According to r2SCAN, 4H-SiC(000-1) covered by RuAl has a γ<sub>int</sub> of 2.06 J/m^2.

According to r2SCAN, CdS(0001) covered by ZrSi has a γ<sub>int</sub> of -0.473 J/m^2.

At the r2SCAN level, GaAs(001) covered by Pt<sub>3</sub>Si shows a γ<sub>int</sub> of 0.41 J/m^2.

According to r2SCAN, InAs(001) covered by Sm has a γ<sub>int</sub> of -3.45 J/m^2.